DFT results

Task: estimate the GGA-PBE result for Sr2MnTaO6 (I4/m).
Answer: unit cell volume 256.0 Å³ and number of formula units Z 2

Task: estimate the r²SCAN result for Hg3Sr (#194).
Answer: cell volume 218.2 Å³, number of atoms in the cell 8 and volume per atom 27.28 Å³

Task: estimate the PET-OMat-S (machine-learned potential) result for Co8Ir2NiRu (#5).
Answer: volume of the unit cell 284.5 Å³ and number of atoms in the cell 24

Q: What does PET-OMat-S (machine-learned potential) give for KSe4TeTl (#8)?
A: The unit cell volume is 437.5 Å³, the number of atoms in the cell is 14 and the volume per atom is 31.25 Å³.

Task: estimate the HSE result for Ca16F7N8P (#2).
Answer: volume of the conventional unit cell (32 atoms) 518.7 Å³

Task: estimate the GGA-PBEsol result for Mo.
Answer: conventional cell volume (2 atoms) 30.68 Å³

Task: estimate the r²SCAN result for Mn3Fe2Co6Ge (Imm2).
Answer: volume of the unit cell 276.2 Å³ and number of atoms in the cell 24

Task: estimate the r²SCAN result for Pb2O3 (R-3).
Answer: unit-cell volume (hexagonal axes, Z = 6) 534.9 Å³

Q: What does r2SCAN+rVV10 give for AgFrSe3Zr (#63)?
A: The cell volume V is 680.9 Å³ and the number of formula units Z is 4.

Task: estimate the r2SCAN+rVV10 result for CaSn3Br8 (R-3m).
Answer: unit cell volume (hexagonal axes, Z = 3) 1207 Å³

Q: What does GGA-PBEsol give for O5SnW (#107)?
A: The unit-cell volume is 266.1 Å³ and the number of formula units Z is 2.

Task: estimate the r²SCAN result for Cu2HfZrSe4 (P3m1).
Answer: cell volume 165.8 Å³ and number of formula units Z 1

Task: estimate the GGA-PBE result for BiGaITl (#186).
Answer: cell volume (Z = 2) 314.4 Å³

Task: estimate the r²SCAN result for B8Hg9Pr4Rh12Ru3 (#183).
Answer: unit cell volume 601.2 Å³ and number of atoms in the cell 36

Task: estimate the r²SCAN result for Ba2AcPt (P4/nmm).
Answer: volume of the unit cell 386.2 Å³ and number of formula units Z 2

Task: estimate the GGA-PBEsol result for Fe3Pb4 (#12).
Answer: unit cell volume (14 atoms) 281.0 Å³